{"compound": "orthorhombic Ca₃Sr₁₁", "space_group": "Immm, orthorhombic", "method": "r2SCAN", "electrons outside the atoms per formula unit": 0.32}